crystal, space group, theory, result
BeCo2Si, "Fm-3m, cubic", PET-OMat-S (machine-learned potential), unit-cell volume (Z = 4) 153.9 Å³
Bi4O11Ta2, "P-1, triclinic", r2SCAN, unit-cell volume (Z = 2) 495.0 Å³
NiS, "F-43m, cubic", r2SCAN, unit-cell volume (8 atoms) 125.1 Å³; volume per atom 15.64 Å³
Ag2O3, "Fdd2, orthorhombic", r2SCAN0, unit-cell volume 490.2 Å³; number of formula units Z 8; volume per atom 12.26 Å³